* CN2Y6 (#12): DFT-r2SCAN cell volume (Z = 2) 393.3 Å³
* L12 Al3Lu: DFT-r2SCAN unit cell volume (4 atoms) 72.07 Å³
* NaFe2O4 (sodium iron oxide) (#10): DFT-r2SCAN cell volume (7 atoms) 80.50 Å³, volume per atom 11.50 Å³
* antiperovskite BPbSc3: r²SCAN+rVV10 cell volume V (Z = 1) 101.0 Å³
* Ca2Au3Zn4Sn (P-4m2): DFT-r2SCAN cell volume (10 atoms) 204.6 Å³
* LaRh2Pt intermetallic (#166): DFT-r2SCAN cell volume (hexagonal axes) 664.2 Å³, number of formula units Z 9, volume per atom 18.45 Å³
* YMn4Al8 intermetallic (#139): DFT-PBE cell volume V (26 atoms) 392.3 Å³
* YPdP (yttrium palladium phosphide) (#194): PET-OMat-S (machine-learned potential) cell volume V 113.9 Å³, number of atoms in the cell 6, volume per atom 18.98 Å³
* GeMg2O8SnZn2 (#12): DFT-r2SCAN unit cell volume 304.2 Å³, number of formula units Z 2
* CdK2O4Si (#29): r²SCAN+rVV10 volume of the conventional unit cell (64 atoms) 989.4 Å³
* ZnAl2O4 (zinc aluminum oxide) (#63): SevenNet-0+D3(BJ) (machine-learned potential) unit cell volume 246.4 Å³, number of atoms in the cell 28
* ordered AlP0.5Sb0.5 (#160): DFT-PBE unit-cell volume (hexagonal axes, 12 atoms) 303.2 Å³, volume per atom 25.27 Å³
* In4P4SZn (#160): HSE12s unit-cell volume (hexagonal axes, 30 atoms) 739.8 Å³, volume per atom 24.66 Å³
* GaLiO4Si (#43): DFT-r2SCAN unit cell volume (Z = 8) 728.6 Å³, volume per atom 13.01 Å³
* CdAlBiS (R3m): DFT-r2SCAN conventional cell volume (hexagonal axes, 12 atoms) 343.8 Å³, volume per atom 28.65 Å³
* FeGe4Sc2Sn2 (#139): DFT-r2SCAN cell volume V 348.8 Å³, number of formula units Z 2, volume per atom 19.38 Å³